Computed values

Calculations on Zn4STe3 (P-43m) with Stillinger-Weber (force field) yield a unit cell volume of 208.7 Å³ and a number of formula units Z of 1.
With LDA, we obtain for chalcopyrite InAgTe2 a unit cell volume of 505.9 Å³ and a number of atoms in the cell of 16.
With r²SCAN, we obtain for rhombohedral CuK4P2 (R-3m, rhombohedral) a unit cell volume (hexagonal axes, 21 atoms) of 697.6 Å³.
With HSE06, we obtain for orthorhombic Al3Cu2PdZr2Sc (Amm2, orthorhombic) a unit cell volume of 306.4 Å³ and a number of formula units Z of 2.